First-principles data

Calculations on SiGe3 [P3m1] with LAK yield a volume of the unit cell of 185.2 Å³ and a number of formula units Z of 2. With DFT (LDA), we obtain for Ti4Mg3 [P6/mmm] a cell volume of 123.9 Å³ and a number of formula units Z of 1. With PET-MAD-S 1.6+D3(BJ) (machine-learned potential), we obtain for InGa2Al2Sb5 [Cm] a cell volume (20 atoms) of 595.6 Å³. Calculations on In2GaP3 [Imm2] with DFT (PBEsol) yield a unit cell volume of 282.0 Å³ and a number of atoms in the cell of 12. Calculations on Hg3Be3Se4Te2 [P3m1] with TM yield a volume of the conventional unit cell of 290.2 Å³ and a number of formula units Z of 1. With PET-MAD-S 1.6 (machine-learned potential), we obtain for IrCoNi2Si4 [Pm] a unit cell volume of 99.68 Å³ and a number of atoms in the cell of 8. Calculations on SrPdAl3 [Fmm2] with r2SCAN+SOC yield a unit cell volume of 417.8 Å³ and a number of atoms in the cell of 20. With DFT (r2SCAN), we obtain for Li2PbSe2 [P-3m1] a cell volume (5 atoms) of 114.5 Å³. With DFT (PBEsol), we obtain for MnPdNi6 [P-6m2] a conventional cell volume (Z = 1) of 89.89 Å³. Calculations on NdTe3 (neodymium tritelluride) [Cmcm] with rev-vdW-DF2 yield a conventional cell volume (16 atoms) of 494.9 Å³. With DFT (r2SCAN), we obtain for Al3Y3AgCuIn [P-6] a cell volume (9 atoms) of 189.8 Å³. With r2SCAN+D3(BJ), we obtain for TiWS3Se [P3m1] a volume of the unit cell (Z = 2) of 229.6 Å³. Calculations on orthorhombic tridymite (silicon dioxide) [C2221] with DFT (PBE) yield a cell volume V (24 atoms) of 377.1 Å³. With DFT (PBE), we obtain for VWN2 [Imm2] a volume of the unit cell of 76.04 Å³ and a number of formula units Z of 2. With DFT (PBEsol), we obtain for AlCo3 [Pm-3m] (remark: doubtful) a volume of the unit cell of 44.00 Å³, a number of atoms in the cell of 4 and a volume per atom of 11.00 Å³. With PBE+D3, we obtain for CaAlSiH [P3m1] a unit cell volume of 68.32 Å³ and a number of formula units Z of 1.